With DFT-r2SCAN, we obtain for monoclinic Sc2Sr3P4 (C2/c) a computed Eg^dir of 1.80 eV.